Calculated properties

When HfSiSe4 (space group #141) is calculated with r2SCAN+D3(BJ), the energy of formation is -0.9 eV per atom.
When Dy6SbO12 (space group #148) is calculated with r²SCAN, the energy of formation is -3.4 eV per atom.
When SrCePd2Sb2 (space group #164) is calculated with r2SCAN+rVV10, the energy of formation is -1.1 eV per atom.
When Sr2LaGaO (space group #123) is calculated with r2SCAN+rVV10, the energy of formation is -1.4 eV per atom.
We ran r2SCAN+rVV10 on PdNF (space group #2) and found that its energy of formation is -0.6 eV per atom.
When HfTa4As5 (space group #80) is calculated with r2SCAN+rVV10, the energy of formation is -0.7 eV per atom.
When chromite (FeCr2O4) is calculated with RPBE, the energy of formation is -1.6 eV per atom. When it is measured, the formation enthalpy is -1444.7 kJ/mol, or -2.139 eV/atom (chromite, 298 K).
We ran r²SCAN on Y3Te2Se (space group P-3m1) and found that its energy of formation is -1.7 eV per atom.
When LaNi3Si2 (space group P63/mmc) is calculated with SevenNet-l3i5 (machine-learned potential), the energy of formation is -0.7 eV per atom.
When K3IrF6 (space group #14) is calculated with r²SCAN, the energy of formation is -2.5 eV per atom.
When ordered AlTe0.5Se0.25S0.25 (space group #160) is calculated with r2SCAN+rVV10, the energy of formation is -0.6 eV per atom.
We ran r2SCAN+U on ZnCoSnO4 (space group #74) and found that its energy of formation is -1.7 eV per atom.
We ran rMS-RPBEl on CsCl-type LuCd (space group #221) (remark: doubtful: it includes the strain energy of another functional's geometry) and found that its energy of formation is -0.3 eV per atom.
We ran r2SCAN+U on CuTi2O2(PO4)2 (space group #14) and found that its energy of formation is -2.6 eV per atom.
We ran BEEF-vdW on BaPd2Ge (space group R-3m) and found that its energy of formation is -0.6 eV per atom.
When Ga27As25N2 (space group #160) is calculated with r²SCAN, the energy of formation is -0.4 eV per atom.
When ScZr23N32 (space group #6) is calculated with r²SCAN, the energy of formation is -1.8 eV per atom.
When Mg3Au3Ga2 (space group #12) is calculated with r²SCAN, the energy of formation is -0.4 eV per atom.
We ran r²SCAN on Rb2Cu3InF12 (space group C2/m) and found that its energy of formation is -2.3 eV per atom.
When FeCSi (space group #12) is calculated with MACE-MPA-0 (machine-learned potential) (remark: not the ground state; doubtful: it relaxed to a cell whose proportions differ from the given one's by over 8%), the energy of formation is 0.2 eV per atom.
When Cr2TaNbC4 (space group P2/m) is calculated with MACE-MPA-0 (machine-learned potential), the energy of formation is -0.2 eV per atom.
When Cs2YP2S7 (space group C2) is calculated with r2SCAN+rVV10, the energy of formation is -1.3 eV per atom.
We ran HSE06 on BaLaSiGe (space group Cmc21) and found that its energy of formation is -0.7 eV per atom.
We ran r²SCAN on YbCd4O(BO3)3 (space group #8) and found that its energy of formation is -2.2 eV per atom.
We ran PET-OMat-S+D3(BJ) (machine-learned potential) on GaGeSe (space group #166) and found that its energy of formation is -0.4 eV per atom.
We ran PBEsol on Fe3Pt2Ni3 (space group #160) and found that its energy of formation is 0.0 eV per atom.
When Zr4Ta4HgAu3 (space group #107) is calculated with HSE06, the energy of formation is -0.3 eV per atom.
When CdTe is calculated with r2SCAN+rVV10, the energy of formation is -0.5 eV per atom. Measurements on it find a formation enthalpy of -22.1 kcal/mol (zincblende).
We ran r²SCAN on Nb6Pd7 (space group #166) (spin polarization neglected) and found that its energy of formation is -0.2 eV per atom.
We ran PBEsol on HfSn7B4N4 (space group #8) and found that its energy of formation is 0.2 eV per atom.
When LuSbS (space group #139) is calculated with r²SCAN, the energy of formation is -1.4 eV per atom.
We ran PET-OMat-S (machine-learned potential) on Fe5Si3 (space group #65) and found that its energy of formation is -0.4 eV per atom. In experiments on Fe5Si3 (P63/mcm), the formation enthalpy is -245 kJ/mol, or -0.317 eV/atom (298 K).